Calculated properties

## CsCl-type ZrOs
PET-OMat-S (machine-learned potential) results
cell volume: 35.43 Å³
number of formula units Z: 1

## CoNi2Ge2 [C2/m]
DFT-r2SCAN results
cell volume: 248.0 Å³
number of formula units Z: 4

## Pt3Bi2S2 [I213]
r2SCANh results
cell volume (28 atoms): 607.3 Å³

## KICl2 [C2/c]
DFT-PBEsol results
cell volume: 598.4 Å³
number of formula units Z: 4